Calculations on Ru2ZrSn in No. 225 (temperature: 300, mass of: Zr, mass: 47.9) with Boltzmann equation in r²SCAN+rVV10, with Zr's mass set to 47.9 (remark: without scattering by electrons) yield a phonon thermal conductivity along the b axis at T = 300 K from r²SCAN Boltzmann transport calculations with the mass of one atomic species modified of 22.64 W/(m·K) and a r²SCAN Boltzmann transport lattice thermal conductivity κ_lat along c at 300 K with an artificial mass for one element of 22.64 W/(m·K).

With Boltzmann equation in r²SCAN+rVV10, with Ag's mass set to 197, we obtain for GdAgTe2 in No. 113 (temperature: 300, mass of: Ag, mass: 197.0) (remark: without scattering by spins) a phonon thermal conductivity along the b axis at T = 300 K from r²SCAN Boltzmann transport calculations with the mass of one atomic species modified of 0.92 W/(m·K) and a r²SCAN Boltzmann transport lattice thermal conductivity κ_lat along c at 300 K with an artificial mass for one element of 0.82 W/(m·K).